Computed values

cuspidine (Ca4Si2O7F2), N_O, site 4e at 0.44 0.23 0.62 by DD-RSH-CAM -> transition level above valence band (0/-1) 4.36 eV, transition level below conduction band (0/-1) 4.55 eV
SrCu3Al2 (space group Cmcm) by r²SCAN -> permittivity at 633 nm (ε1) -5.5, permittivity at 633 nm (ε2) 17
ordered SnSe0.2S0.8 (space group C2/m) by r²SCAN+rVV10 -> nearest neighbours (Sn–S) 2.84 Å, nearest neighbours (Sn–Se) 2.96 Å
amorphous Ge36Sb34Te30 by r²SCAN with HSE06's shift (remark: a learned potential made the glass) -> refractive index at 1550 nm 5.350
Na3Ni(AsO4)(CO3) (space group P21/m) by r²SCAN+U -> electrons per atom (filled shells, As 4p) 1.2, band centre from the valence band top (filled shells, As 4p) -4.75 eV, electrons per atom (filled shells, O 2p) 5.0, band centre from the valence band top (filled shells, O 2p) -2.82 eV
KIO2F2 (space group Pca21) by r²SCAN -> elastic constant (C44) 13.3 GPa, elastic constant (C55) 6.2 GPa, elastic constant (C66) 8.1 GPa
F4 Fr1 La1 (space group Pnma), at 300 K by r²SCAN -> median speed (heat carriers along the worst direction) 1.6 km/s, median lifetime (heat carriers along the worst direction) 20 ps
C12H9EuN2O8 (space group Cc) by r²SCAN+rVV10 -> energy above hull 171 meV/atom, cohesive energy 5.36 eV/atom, density 2.33 g/cm³
FeB-type LaSi (space group Pnma) by HSEsol -> energy of formation -0.8 eV/atom; vs measured: formation enthalpy = -130 kJ/mol (298 K)
Fe4 Mo1 Ti5 (space group P4/mmm) by r²SCAN -> mean interband ε2 from 800 to 2500 nm 30
Au1 Ga1 O8 Se2 (space group C2/m) by r²SCAN+D4 -> lowest optical phonon at the zone centre (negative if imaginary) -68.82 cm⁻¹, mean electronic relative permittivity 3.318, long-wavelength refractive index (mean over directions) 1.821
Cu2MgSiSe3S (space group Cm) by r²SCAN -> energy of the cheapest swap of two unlike atoms 0.34 eV
As1 Ir1 P1 (space group P21/c) by r²SCAN -> band edge's slope at 300 K (valence edge at a fixed lattice) 0.16 meV/K, band edge's zero point shift (valence edge at a fixed lattice) 35 meV, band edge's shift at 300 K (valence edge at a fixed lattice) 66 meV
Al1 Ga2 Nb1 (space group I-4m2) by r²SCAN -> resistivity rise at 300 K 0.39 % per K, resistivity at 77 K 2.2 μΩ cm, resistivity of 8nm wire along best of three axes at 300 K 80 μΩ cm, current weighted mean free path at 300 K 38 nm, Drude lifetime at 300 K 56 fs, electronic thermal conductivity by Wiedemann Franz at 300 K 34 W/(m K)
Ca1 Cd1 P2 Sr1 (space group Cmc21) by r²SCAN+rVV10 -> field gradient Vzz (Sr) 4.21 ×10²¹ V/m², field gradient's asymmetry (Sr) 0.15, quadrupole coupling size (Sr) 31.0 MHz, highest NQR line (Sr) 5.16 MHz, field gradient Vzz (Ca) 1.36 ×10²¹ V/m², field gradient's asymmetry (Ca) 0.25
Cs5 Cu1 O2 Te1 (space group P4/mmm), at 1 GPa by PBEsol (remark: without LO-TO splitting) -> top optical phonon 624 cm-1